Calculated properties

According to AMSET without the carriers' screening of phonons (r²SCAN's bands fitted to HSE06's, with spin-orbit coupling), 2H-BaNiO3 [P63/mmc, No. 194] (temperature: 900, bands: hse06, carriers: electrons, doping: 19) has a Seebeck coefficient with 10¹⁹ electrons per cm³ at 900 K by AMSET of -643 μV/K, a peak power factor with electrons at 900 K by AMSET of 2.7 μW/(cm K²), a peak power factor with electrons at 900 K by AMSET along the best axis of 5.1 μW/(cm K²), a ratio of the best axis's peak power factor with electrons at 900 K by AMSET to the worst axis's at that doping of 3.5 and a peak figure of merit with electrons at 900 K for an assumed lattice of 0.23.